DFT results

## V2Ru3In (P4/mmm)
r²SCAN results
electronic density of states near the Fermi level (within about 0.4 eV): 0.948 states/eV per atom

## CuSeO3 (P-1), (010) surface, ending in O over O and Cu
r²SCAN results
γ_surf: 0.1 J/m²

## IrVZn2 (No. 216)
r²SCAN results
E_hull: 74 meV/atom
E_coh per atom: 3.98 eV/atom
volumetric mass density: 11.5 g cm⁻³
formation enthalpy with spin-orbit coupling: -0.294 eV/atom

## Fe5Ni2Ir (I4/mmm)
r²SCAN results
remark: metallic, and in good metals electrons carry most of the heat
ratio of bulk to shear moduli (K/G): 2.58
speed of sound (longitudinal): 5.48 km s⁻¹
speed of sound (transverse waves): 2.77 km s⁻¹
average speed of sound: 3.10 km s⁻¹
θ_D: 402 K
lower limit of lattice thermal conductivity: 1.2 W/m-K

## C6H6CoNO3P (No. 2)
HSE06 results
calculated monolayer energy gap: 3.82 eV

## C8H4N2 (No. 31)
r²SCAN+rVV10 shifted to the HSE06 gap results
photon energy hν at the 1 per micron onset of direct absorption: 4.41 eV
calculated onset–gap separation (E_onset − E_gap): 0.12 eV
photon energy hν at the 10 per micron onset of direct absorption: 4.42 eV
linear absorption coefficient (direct transitions, 589 nm): 0.00 per μm
limiting efficiency of a 0.5-micrometre-thick solar cell based on the direct absorption spectrum: 0.0 %

## Cr5Mn (No. 65)
PBEsol results
average volume per atom: 11 Å³/atom

## Ga3Ge6Ni13 (No. 152)
r²SCAN, from the Fermi surface results
average plasma frequency ω_p: 2.07 eV

## CrVS4 (P-6m2), at 600 K
r²SCAN+rVV10 results
100 × F_cubic/F_harmonic at classical thermal displacements: 19
percentage share of four-phonon interactions in the scattering of heat-conducting phonons: 6
off-diagonal contribution to lattice thermal conductivity in percent: 0.00

## C10H10BiBr5N2 (No. 2)
r²SCAN+rVV10 results
effective mass of electrons: 7.60 mₑ

## GdBrCl2 (C2/m)
r²SCAN+rVV10 results
Néel temperature T_N: 3.1 K
MFA critical temperature T_c: 7.6 K
Curie–Weiss temperature: -7.8 K
energy span of the magnon dispersion: 0.56 meV
maximum spin-wave velocity: 0.25 km s⁻¹
slowest spin-wave velocity v_sw: 0.03 km s⁻¹

## Cd2O7Ru2 (No. 227)
r²SCAN and HSE06 results
ν of the strongest IR band: 528 1/cm
integrated IR intensity (strongest peak): 12886 km/mol
total infrared intensity: 27968 km/mol
highest polar LO phonon frequency: 762 1/cm